First-principles data

According to r2SCAN+rVV10, Na₂Mg(SO₃)₂·2H₂O (P1̄) has a shear modulus of 18.0 GPa, a Young's modulus of 46.0 GPa, a Poisson ratio of 0.28, a density of 2.35 g/cm³, a hydrostatic bulk modulus of 25.0 GPa and a universal anisotropy index of 4.6.
At the DFT (r2SCAN) level, Mg6AgAl (I4/mmm) shows a shear modulus of 19.0 GPa, a Young's modulus of 50.3 GPa, a Poisson ratio of 0.32, a density of 2.83 g/cm³, a hydrostatic bulk modulus of 47.1 GPa and a universal anisotropy index of 3.6.
According to r2SCAN+rVV10, Tl₃NbSe₄ (I4̄3m) has a shear modulus of 7.6 GPa, a Young's modulus of 20.7 GPa, a Poisson ratio of 0.37, a density of 6.99 g/cm³, a hydrostatic bulk modulus of 26.0 GPa and a universal anisotropy index of 3.9.
At the DFT (PBEsol) level, Li₂BaPb₃ (P6/mmm) shows a shear modulus of 17 GPa and a Young's modulus of 43 GPa.
According to DFT (r2SCAN), Cu2HgIn2S5 (Cm) has a shear modulus of 23.7 GPa, a Young's modulus of 63.9 GPa, a Poisson ratio of 0.35, a density of 5.39 g/cm³, a hydrostatic bulk modulus of 69.1 GPa and a universal anisotropy index of 1.1.
According to DFT (r2SCAN), Y₆GaSn₂ (P6̄2m) has a shear modulus of 40.5 GPa, a Young's modulus of 99.7 GPa, a Poisson ratio of 0.23, a density of 5.47 g/cm³, a hydrostatic bulk modulus of 61.2 GPa and a universal anisotropy index of 0.17.
At the r2SCAN+U level, LiV₂F₆ (P4₂/mnm) shows a shear modulus of 38.5 GPa, a Young's modulus of 101 GPa, a Poisson ratio of 0.31, a density of 3.66 g/cm³, a hydrostatic bulk modulus of 88.5 GPa and a universal anisotropy index of 1.4.
According to DFT (r2SCAN), CaNi₅Si₃ (Cmcm) has a shear modulus of 65 GPa and a Young's modulus of 171 GPa.
According to DFT (r2SCAN), LaAg₂SnGe (I4mm) has a shear modulus of 38.6 GPa, a Young's modulus of 99.6 GPa, a Poisson ratio of 0.29, a density of 7.96 g/cm³, a hydrostatic bulk modulus of 79.1 GPa and a universal anisotropy index of 0.18.
At the DFT (r2SCAN) level, Ba₃SrSn₂RuO₁₀ (Cmmm) shows a shear modulus of 78 GPa and a Young's modulus of 197 GPa.
According to DFT (r2SCAN), VCo₄Ga₃ (I4/mmm) has a shear modulus of 90 GPa and a Young's modulus of 232 GPa.
According to DFT (r2SCAN), Tb₂Pt₂Pb (P4/mbm) has a shear modulus of 38 GPa and a Young's modulus of 102 GPa.
At the DFT (r2SCAN) level, CaLaMgSn (F4̄3m) shows a shear modulus of 21.0 GPa, a Young's modulus of 53.6 GPa, a Poisson ratio of 0.28, a density of 4.52 g/cm³, a hydrostatic bulk modulus of 40.2 GPa and a universal anisotropy index of 4.1.
According to r2SCAN+rVV10, (C2H6)(CH4)(HCl)2(PClF2) (P1) has a shear modulus of 2 GPa and a Young's modulus of 6 GPa.
At the DFT (r2SCAN) level, CuCrHfS₄ (Imma) shows a shear modulus of 42.1 GPa, a Young's modulus of 110 GPa, a Poisson ratio of 0.30, a density of 5.38 g/cm³, a hydrostatic bulk modulus of 92.0 GPa and a universal anisotropy index of 0.20.
At the r2SCAN+rVV10 level, Pb₂UO₅ (P2₁/c) shows a shear modulus of 21 GPa and a Young's modulus of 58 GPa.